Computed values

Mn2VSbO6 [P21/c] was studied in r2SCAN+U shifted to the HSE06 gap, where its lowest photon energy with direct absorption coefficient α_dir ≥ 1 μm⁻¹ equals 3.26 eV, its calculated absorption onset energy minus bandgap equals 0.13 eV, its lowest photon energy with direct absorption coefficient α_dir ≥ 10 μm⁻¹ equals 3.31 eV, its linear absorption coefficient (direct transitions, 589 nm) equals 0.00 per μm and its photovoltaic efficiency limit of a 0.5 μm film from direct optical transitions equals 1.4 %.